Within r2SCAN+rVV10 with HSE06 band edges, a SnS2 (0001) (P-3m1)/ZrO2 (111) (Fm-3m) junction, lattice match 2 is found to have a ΔEv (SnS2 relative to ZrO2) of 0.636 eV and a ΔEc (SnS2 relative to ZrO2) of -2.08 eV.
a KPrTe2 (10-14) (R-3m)/Ga2AsP (100) (P-4m2) [zincblende (110)] junction was studied in r2SCAN+rVV10 with HSE06 band edges (remark: 4f levels left out), where its ΔEv (KPrTe2 relative to Ga2AsP) equals -0.05 eV and its ΔEc (KPrTe2 relative to Ga2AsP) equals -0.21 eV.